Compound	Space group	Method	Unit cell volume (Z = 8) [Å³]
tetragonal Li₂B₄O₇	I4₁cd	GGA-PBEsol	946.4